DFT results

Crystal; Symmetry; Theory; Remark; Result
chalcopyrite-type GeP₂Zn; -; r²SCAN+D3(BJ); -; unit cell volume (Z = 4) 313.6 Å³
strontium zinc silicide (Sr₂Zn₆Si₃); P6̄2m, hexagonal; r²SCAN; -; "unit-cell volume 210.9 Å³; number of atoms in the cell 11; volume per atom 19.17 Å³"
Ba2LaAgF8; I4/mmm; r²SCAN; -; unit cell volume (Z = 2) 430.6 Å³
Ni₃Ga intermetallic; Pm3̄m, cubic; RPBE; -; cell volume (4 atoms) 47.30 Å³
indium gallium selenide (In₃GaSe₄); P3m1, trigonal; MACE-MPA-0+D3(BJ) (machine-learned potential); -; "cell volume 231.6 Å³; number of atoms in the cell 8"
C₂SiZr; P4̄m2, tetragonal; GGA-PBEsol; -; "cell volume 52.49 Å³; number of atoms in the cell 4"
niobium bismuth antimonide (Nb₆BiSb); Pm3̄, cubic; GGA-PBEsol; -; "conventional cell volume 146.4 Å³; number of atoms in the cell 8; volume per atom 18.30 Å³"
Sr2YAlO5; C2/m; r²SCAN; -; "unit cell volume 470.5 Å³; number of atoms in the cell 36"
calcium copper zinc oxide (Ca₂CuZnO₄); P4/mmm, tetragonal; SevenNet-l3i5 (machine-learned potential); -; "unit cell volume 121.7 Å³; number of formula units Z 1; volume per atom 15.21 Å³"
fluorite-type SnO2; Fm-3m; GGA-PBEsol; -; conventional cell volume (Z = 4) 132.0 Å³
magnesium silicide (Mg₂Si); P4/nmm, tetragonal; PET-OMAD-S (machine-learned potential); -; cell volume V (Z = 2) 118.4 Å³
tantalum niobium arsenide (TaNbAs₂); Imm2, orthorhombic; rSCAN; -; "cell volume 139.4 Å³; number of formula units Z 2"
Hf₂S₃Se; P3̄m1, trigonal; r²SCAN+D3(BJ); -; "volume of the unit cell (12 atoms) 277.7 Å³; volume per atom 23.14 Å³"
Y3Co4; C2/m; r²SCAN; -; "cell volume V 275.1 Å³; number of atoms in the cell 14"
Al2Si2P3Br3; P31m; rev-vdW-DF2; -; unit cell volume (Z = 1) 265.9 Å³
GeSi; Pmna, orthorhombic; GGA-PBEsol; -; "unit cell volume 170.4 Å³; number of atoms in the cell 8"
PtPd2In; P4/mmm; r²SCAN+SOC; -; "volume of the conventional unit cell 64.11 Å³; number of formula units Z 1"
Y₂CoGa₈ intermetallic; P4/mmm, tetragonal; MACE-MPA-0 (machine-learned potential); -; "unit cell volume 201.2 Å³; number of formula units Z 1"
Bi₂SbTe; R3̄m, rhombohedral; PET-MAD-S 1.6 (machine-learned potential); doubtful: it relaxed to a cell whose proportions differ from the given one's by over 8%; "volume of the unit cell (hexagonal axes, 12 atoms) 391.7 Å³; volume per atom 32.65 Å³"
KRuS2; C2/c; r²SCAN+rVV10; -; "unit cell volume 371.5 Å³; number of atoms in the cell 16"
NbPdCu4; F-43m; r²SCAN; -; "unit cell volume 309.4 Å³; number of atoms in the cell 24"
AlAs₆Ga₇P₂; R3, rhombohedral; GFN1-xTB (tight binding); -; "conventional cell volume (hexagonal axes) 1027 Å³; number of formula units Z 3"
AsB₄Sb₃; I4̄2m, tetragonal; r²SCAN; -; "volume of the conventional unit cell 269.0 Å³; number of formula units Z 2; volume per atom 16.81 Å³"
Cd2Al2Te4Se; P-3m1; r²SCAN+D3(BJ); -; unit cell volume (9 atoms) 265.5 Å³